Simulation summary

According to DFT-r2SCAN, NiAu2Sn4 [R-3m] has a dip position in the reflection spectrum of 650 nm and a reflectance at the local minimum of the reflection spectrum of 66 %. At the r2SCAN+rVV10 shifted to the HSE06 gap level, tetragonal YAsOSe2 [No. 129] shows a maximum theoretical PV efficiency for a 0.5-micrometer-thick absorber (direct absorption only) of 4.0 %.